At the r²SCAN level, Sr₃Mg₃Ga₈ in Immm shows an energy above the convex hull of 32 meV/atom, a cohesive energy (E_coh) of 2.80 eV per atom, a DOS at EF of 0.27 per eV per atom, a γ_bare of 9.0 mJ/(mol K²) and a mass per unit volume of 4.80 g cm⁻³.